When Ca4As2S [I-42d] is calculated with hybrid DFT (HSE06), the calculated band gap is 2.35 eV.
We ran hybrid DFT (HSE06) on LaZnSnH [#129] and found that its calculated band gap is 0.00 eV.
We ran hybrid DFT (HSE06) on Pb2GdSbO6 [#12] and found that its calculated band gap is 3.26 eV.
We ran hybrid DFT (HSE06) on Ag2CdSnSe3S [#8] and found that its calculated band gap is 0.82 eV.